DFT results

monoclinic GeAs5 (C2/m) / PBEsol (remark: doubtful: the cell and its end members may not have kept one structure) / enthalpy of mixing ΔH_mix with respect to pure R-3m germanium and R-3m arsenic -18.93 meV/atom